{"formula": "MgMn2V4O12", "sg": "C2, no. 5", "xc": "r²SCAN+U", "mean electron mass [electron masses]": 14.00}
{"formula": "C16H10CdN6S2", "sg": "P-1, no. 2", "xc": "r²SCAN+rVV10", "mean electron mass [electron masses]": 9.10}
{"formula": "spinel zinc gallate", "case": "uniaxial [001] strain of +1.6%", "xc": "GLLB-SC", "mean electron mass [electron masses]": 0.29}
{"formula": "Cu3TeS3Br", "sg": "R3m, no. 160", "xc": "r2SCAN", "mean electron mass [electron masses]": 0.84}
{"formula": "AgTiO3", "sg": "P-1", "xc": "r2SCAN", "mean electron mass [electron masses]": 2.50}
{"formula": "Sr4AsBr5", "sg": "C2/m, no. 12", "xc": "PBEsol", "mean electron mass [electron masses]": 0.48}
{"formula": "LaScCN2O2", "sg": "P3m1, no. 156", "xc": "mBEEF", "remark": "doubtful", "mean electron mass [electron masses]": 1.85}
{"formula": "Pb2CdBr6", "sg": "P-31m, no. 162", "xc": "rev-vdW-DF2", "mean electron mass [electron masses]": 0.48}